First-principles data

[DFT-r2SCAN] Sr2CaPt4Sb3 (P-4m2): energy above hull = 88 meV/atom, cohesive energy = 4.54 eV/atom, states at Fermi level = 0.45 per eV per atom, unenhanced Sommerfeld coefficient = 10.5 mJ/(mol K²), density = 9.50 g/cm³, formation energy with spin-orbit coupling = -0.897 eV/atom